Simulation summary

[GGA-PBEsol] monoclinic Zr₂S₃ (space group C2/m, no. 12): cell volume = 392.8 Å³, number of formula units Z = 4
[r²SCAN] TlBi2O4Cl (space group P4/mmm): unit cell volume = 134.5 Å³, number of atoms in the cell = 8